Calculated properties

DFT-r2SCAN run on K3La2O12V3 [Ia-3d, cubic] finished: cell volume (160 atoms) = 2584 Å³
r²SCAN+U run on copper(II) phosphate [P21/c, monoclinic] finished: conventional cell volume (26 atoms) = 273.8 Å³
DFT-PBE run on Al2LaLuO6 [P4/mmm, tetragonal] finished: unit-cell volume = 105.7 Å³, number of atoms in the cell = 10
AM05 run on wurtzite aluminum phosphide [P63mc, hexagonal] finished: cell volume (4 atoms) = 82.09 Å³
PBE+D3(BJ) run on fcc silver finished: cell volume V = 67.46 Å³, number of atoms in the cell = 4
DFT-PBE run on Mg2O3Zn [Immm, orthorhombic] finished: unit cell volume (12 atoms) = 117.7 Å³, volume per atom = 9.805 Å³
vdW-DF-C09 run on AlBiMg10 [C2, monoclinic] finished: unit cell volume (Z = 2) = 545.2 Å³
SCAN run on Co3Al [Fm-3m] finished: unit-cell volume (Z = 4) = 180.7 Å³, volume per atom = 11.30 Å³
SevenNet-0 (machine-learned potential) run on HfO4V [I41md, tetragonal] finished: volume of the unit cell = 279.2 Å³, number of formula units Z = 4, volume per atom = 11.63 Å³
PET-OMat-S (machine-learned potential) run on WRu3Si2 [P4/mmm] finished: unit cell volume = 80.19 Å³, number of atoms in the cell = 6
DFT-r2SCAN run on Cs2K2SSe [R3m, rhombohedral] finished: unit cell volume (hexagonal axes) = 764.3 Å³, number of atoms in the cell = 18, volume per atom = 42.46 Å³
EAM (force field) run on FeNi2 [Fd-3m, cubic] finished: conventional cell volume = 273.6 Å³, number of atoms in the cell = 24
DFT-PBEsol run on Li2Sn5 [P4/mbm, tetragonal] finished: unit cell volume (Z = 2) = 320.4 Å³
DFT-r2SCAN run on AuN4Zr6 [Cmcm, orthorhombic] finished: cell volume (44 atoms) = 641.5 Å³
DFT-PBEsol run on Al2BSb3 [I-4m2] finished: unit cell volume (12 atoms) = 303.5 Å³
r²SCAN+rVV10+SOC run on Al4Ir2Ti [R-3m, rhombohedral] finished: unit-cell volume (hexagonal axes, Z = 3) = 319.9 Å³, volume per atom = 15.23 Å³
rVV10 run on MoSeTe [P63mc] finished: cell volume (Z = 2) = 142.7 Å³, volume per atom = 23.78 Å³
DFT-HSE06 run on NbPt2Ru [P4/mmm, tetragonal] finished: unit cell volume (4 atoms) = 59.69 Å³
DFT-HSE06 run on Ru2VIn [Fm-3m] finished: unit-cell volume (16 atoms) = 233.6 Å³
MS2 run on ClNa3O4W [P4/nmm, tetragonal] finished: volume of the unit cell = 295.9 Å³, number of atoms in the cell = 18
MEAM (force field) run on Pd7Ni5 [C2/m] finished: volume of the conventional unit cell (24 atoms) = 321.2 Å³
DFT-r2SCAN run on MoO8Tl2W [Immm, orthorhombic] finished: unit cell volume (24 atoms) = 316.6 Å³
DFT-PBEsol run on CdHgSe2 [P-4m2, tetragonal] finished: cell volume V (4 atoms) = 114.5 Å³
MACE-MPA-0 (machine-learned potential) run on RuNi2Ge [Fm-3m] finished: cell volume V = 201.3 Å³, number of formula units Z = 4